Simulation summary

1. Co4Mn3Ge [No. 63]: PET-OMat-S (machine-learned potential) cell volume V (32 atoms) 370.7 Å³
2. LiFeO2 [Imma]: r2SCAN+U unit-cell volume 281.9 Å³, number of formula units Z 8
3. NbHf3 [No. 63]: PBEsol volume of the unit cell (Z = 4) 327.8 Å³
4. Cu2Ni4PtCo [No. 156]: EAM (force field) unit cell volume 185.6 Å³, number of formula units Z 2, volume per atom 11.60 Å³
5. C15 Os2La: HSE06 cell volume (24 atoms) 455.1 Å³
6. tin monoxide [No. 216]: LDA unit cell volume (Z = 4) 152.5 Å³, volume per atom 19.06 Å³
7. C3H10ClNO3 [No. 19]: r2SCAN+rVV10 unit cell volume (Z = 4) 697.0 Å³, volume per atom 9.680 Å³
8. Al3Sb2As [No. 63]: rSCAN cell volume V (Z = 4) 519.0 Å³
9. CaLa2MgCo [P4/mmm]: r2SCAN volume of the conventional unit cell 151.6 Å³, number of atoms in the cell 5
10. AlCdSbSe [No. 160]: r2SCAN+rVV10 unit cell volume (hexagonal axes) 343.6 Å³, number of atoms in the cell 12
11. lithium orthotitanate [No. 63]: HSE06 unit cell volume (36 atoms) 354.6 Å³
12. C4H12N4O7Zn [No. 2]: r2SCAN+rVV10 volume of the conventional unit cell (56 atoms) 468.2 Å³
13. Au4Ca5Ge [No. 123]: PBEsol unit cell volume (Z = 1) 227.6 Å³
14. antifluorite sodium telluride: PBE unit-cell volume (Z = 4) 397.4 Å³
15. Cu2Co15La2 [No. 166]: r2SCAN cell volume V (hexagonal axes, 57 atoms) 763.2 Å³
16. Al2Se2S [No. 1]: HSE06 conventional cell volume (10 atoms) 243.2 Å³
17. Mg4PI5 [No. 189]: optB88-vdW volume of the unit cell (10 atoms) 357.3 Å³, volume per atom 35.73 Å³
18. spinel CdAl2S4 [Fd-3m]: SevenNet-0 (machine-learned potential) volume of the unit cell (Z = 8) 1117 Å³
19. Ga2Al4O10 [No. 58]: r2SCAN+rVV10 unit cell volume 382.4 Å³, number of formula units Z 2
20. FePdNi3 [P-1]: EAM (force field) volume of the unit cell 119.6 Å³, number of atoms in the cell 10
21. delafossite AgLuO2 [No. 166]: r2SCAN conventional cell volume (hexagonal axes) 187.2 Å³, number of atoms in the cell 12
22. Pb2CaI6 [P3m1]: PBE+D3(BJ) cell volume 369.0 Å³, number of atoms in the cell 9
23. RhPdAs [P4/nmm]: r2SCAN unit cell volume 93.24 Å³, number of formula units Z 2
24. Hg6Sb3As [No. 166]: r2SCAN conventional cell volume (hexagonal axes) 911.6 Å³, number of atoms in the cell 30